## monoclinic Al5Sn2 (#12)
GGA-PBEsol results
volume of the unit cell (Z = 2): 276.6 Å³

## monoclinic O4SiSn (#4)
rigid-ion Morse (force field) results
remark: doubtful: it relaxed to a cell whose proportions differ from the given one's by over 8%
unit cell volume: 174.1 Å³
number of formula units Z: 2

## beta-NaS (#194)
r2SCAN meta-GGA results
volume of the conventional unit cell (8 atoms): 174.0 Å³

## tetragonal NbTe4 (#124)
PET-OMAD-S (machine-learned potential) results
volume of the conventional unit cell: 287.1 Å³
number of atoms in the cell: 10

## NdPd2As2 (I4/mmm)
GGA-PBE results
cell volume (Z = 2): 195.8 Å³

## monoclinic AcBi2Li2Rb (#12)
GGA-PBEsol results
cell volume: 391.6 Å³
number of atoms in the cell: 12
volume per atom: 32.63 Å³

## cubic PtTe2 (#227)
GGA-PBEsol results
conventional cell volume: 1369 Å³
number of atoms in the cell: 48

## rhombohedral AsB4GaP4 (#160)
r2SCAN meta-GGA results
unit cell volume (hexagonal axes): 409.0 Å³
number of formula units Z: 3

## BaIn2H2 (P-3m1)
GGA-PBEsol results
conventional cell volume: 100.5 Å³
number of formula units Z: 1

## trigonal AgScTe2 (#164)
r2SCAN+rVV10 results
cell volume V: 104.5 Å³
number of atoms in the cell: 4

## trigonal CHgNb2Te2 (#164)
r2SCAN meta-GGA results
volume of the unit cell (Z = 1): 133.9 Å³
volume per atom: 22.32 Å³

## SrAg2 (P6/mmm)
r2SCAN meta-GGA results
volume of the conventional unit cell (Z = 1): 79.92 Å³
volume per atom: 26.64 Å³